First-principles data

V2RhGa [I4/mmm] by DFT-r2SCAN → heat of formation -0.5 eV atom⁻¹
Mg-La-Co compound MgLa2Co2 [Cmmm, No. 65] by WC (remark: doubtful: it includes the strain energy of another functional's geometry) → heat of formation 0.0 eV atom⁻¹
PtHf2Se3Te3 [Cm, No. 8] by r2SCAN+D3(BJ)-ATM+SOC (remark: doubtful: it includes the strain energy of another functional's geometry) → heat of formation -0.9 eV atom⁻¹
NaC3ON3 [Pbca, No. 61] by r2SCAN+rVV10 → heat of formation 0.0 eV atom⁻¹